Calculated properties

* HfRuZr in I4mm: r²SCAN shortest Hf–Ru distance 2.79 Å, shortest Zr–Ru distance 2.83 Å
* glassy O-Zr (33.3 at.% Zr, balance O), Cu_Zr, mean over sites: HSE (remark: this method failed its lab check; a learned potential made the glass) (0/2−) CTL above the VBM 1.24 eV, (0/2−) CTL below the CBM 3.97 eV
* Hf₂In₃Mg₃ in Pmmm: r²SCAN calculated energy gap including spin-orbit interaction 0.00 eV
* FeHfPt₂ in I4/mmm: r²SCAN formation energy from the elements -0.84 eV atom⁻¹